formula, symmetry, experiment, functional, result
Ba₂InTe₄, P-1, -, r2SCAN+rVV10 shifted to the HSE06 gap, "index of refraction at 45° to the b-axis for a wavelength of 589 nm 2.88; index of refraction at 589 nm along a principal axis tilted 35° from a 2.94; n (λ = 589 nm, E at 20° to c) 3.01"
C₁₀H₁₅N₃O₄, Pc, -, r2SCAN+rVV10 shifted to the HSE06 gap, "n (λ = 589 nm, E at 47° to c) 1.57; index of refraction along b at a wavelength of 589 nm 1.94; index of refraction at 589 nm along a principal axis tilted 34° from a 2.49"
Cs3LaY2Se6, C2/m, -, r2SCAN+rVV10 shifted to the HSE06 gap, index of refraction at 589 nm for light polarized perpendicular to the ab-plane 2.33; index of refraction along b at a wavelength of 589 nm 2.42; refractive index along the a axis at 589 nm 2.42
C₁₃H₂₁NO₂, P-1, -, r2SCAN+rVV10 shifted to the HSE06 gap, "index of refraction at 18° to the b-axis for a wavelength of 589 nm 1.56; n (λ = 589 nm, E at 36° to c) 1.72; index of refraction at 589 nm along a principal axis tilted 48° from a 1.74"
Zn₃Al₂Cr₁₂Se₂₄, I-4m2, -, r2SCAN shifted to the HSE06 gap, real part of the refractive index at 589 nm with the electric field perpendicular to c 3.71; refractive index at 589 nm for light polarized along c 3.63
Nd₃TaO₇, Cmcm, -, r2SCAN shifted to the HSE06 gap, refractive index along the a axis at 589 nm 2.08; index of refraction along b at a wavelength of 589 nm 2.08; refractive index at 589 nm for light polarized along c 2.04
C₅H₅Cl₂Ru, C2/c, -, r2SCAN+rVV10 shifted to the HSE06 gap, "index of refraction at 589 nm along a principal axis tilted 35° from a 1.91; index of refraction along b at a wavelength of 589 nm 2.15; n (λ = 589 nm, E at 44° to c) 2.46"
Na₂CaUSe₄, P2/m, -, r2SCAN+rVV10 shifted to the HSE06 gap, "n (λ = 589 nm, E at 34° to c) 2.19; index of refraction at 589 nm along a principal axis tilted 15° from a 2.39; index of refraction along b at a wavelength of 589 nm 2.42"
CaBO₂(OH), P2₁, "CaBO2(OH) (sibirskite, P21/c): refractive index 1.643 (at 589 nm, middle principal value)", r2SCAN shifted to the HSE06 gap, "index of refraction at 589 nm along a principal axis tilted 25° from a 1.57; n (λ = 589 nm, E at 21° to c) 1.63; index of refraction along b at a wavelength of 589 nm 1.67"
C₁₁H₁₆N₂O₂S, P-1, -, r2SCAN+rVV10 shifted to the HSE06 gap, "index of refraction at 589 nm along a principal axis tilted 62° from a 1.62; n (λ = 589 nm, E at 24° to c) 1.79; index of refraction at 589 nm along a principal axis tilted 33° from a 1.86"
NaAuF₆, R-3, -, r2SCAN shifted to the HSE06 gap, real part of the refractive index at 589 nm with the electric field perpendicular to c 1.70; refractive index at 589 nm for light polarized along c 1.72
Fr₅CuO₂Te, P4/mmm, -, r2SCAN+rVV10 shifted to the HSE06 gap, real part of the refractive index at 589 nm with the electric field perpendicular to c 2.04; refractive index at 589 nm for light polarized along c 2.08
Ag₅(AsO₄)F₂, Amm2, -, r2SCAN shifted to the HSE06 gap, refractive index along the a axis at 589 nm 2.20; index of refraction along b at a wavelength of 589 nm 2.19; refractive index at 589 nm for light polarized along c 2.22
RaAl2Si2O8, P-3, -, r2SCAN shifted to the HSE06 gap, real part of the refractive index at 589 nm with the electric field perpendicular to c 1.57; refractive index at 589 nm for light polarized along c 1.58
YbAl₃(BO₃)₄ (ytterbium aluminum borate), R32, -, r2SCAN shifted to the HSE06 gap, real part of the refractive index at 589 nm with the electric field perpendicular to c 1.72; refractive index at 589 nm for light polarized along c 1.64
Sn₃PS₄F₃, R3, -, r2SCAN shifted to the HSE06 gap, real part of the refractive index at 589 nm with the electric field perpendicular to c 2.20; refractive index at 589 nm for light polarized along c 2.32